DFT results

Compound & Symmetry & Theory & c12 [GPa] & c13 [GPa] & c33 [GPa] & c44 [GPa] & Largest atomic spin magnetic moment [Bohr magnetons] & ν_VRH \\
\hline
CMn2 & P-3m1 & r2SCAN & -8.65 & 44.74 & 328.6 & 50.32 & 2.645 & 0.202 \\